First-principles data

We ran PET-OMAD-S (machine-learned potential) on Pd₄S₃O (I4̄2m, #121) and found that its volume of the conventional unit cell (16 atoms) is 264.6 Å³.
We ran r²SCAN on Cs₂NiAs₂ (Cmcm, #63) and found that its unit-cell volume is 647.6 Å³, its number of atoms in the cell is 20 and its volume per atom is 32.38 Å³.
We ran r²SCAN on HfMo2O (Cmmm) and found that its cell volume V (Z = 2) is 116.1 Å³.
When K2FeSi2O6 (C2221) is calculated with PBE+U, the unit cell volume is 686.0 Å³ and the number of atoms in the cell is 44.
When SnTe₃O₈ (Ia3̄, #206) is calculated with HSE, the unit cell volume is 1454 Å³ and the number of atoms in the cell is 96.
When Bi4SSe5 (Cm) is calculated with GFN1-xTB (tight binding), the cell volume V (20 atoms) is 501.2 Å³.
When Zn₂GeO₄ (I4̄2d, #122) is calculated with r2SCAN+U, the volume of the unit cell is 337.1 Å³, the number of atoms in the cell is 28 and the volume per atom is 12.04 Å³.
When ordered NiGe₀.₁₂₅Si₀.₈₇₅ (Cm, #8) is calculated with r²SCAN, the cell volume V (32 atoms) is 386.3 Å³.
We ran r2SCAN+rVV10 on C20H28CuNa2O26 (C2/m) and found that its conventional cell volume is 1421 Å³ and its number of atoms in the cell is 154.
When BaPdCuSb₂ (P4/nmm, #129) is calculated with r²SCAN, the cell volume (Z = 2) is 241.6 Å³ and the volume per atom is 24.16 Å³.
When M'-TmTaO₄ is calculated with r2SCAN+rVV10, the volume of the unit cell (12 atoms) is 140.4 Å³.
We ran GGA-PBEsol on HfScRh₂Cu₂Si₄ (C222, #21) and found that its cell volume is 290.1 Å³ and its number of atoms in the cell is 20.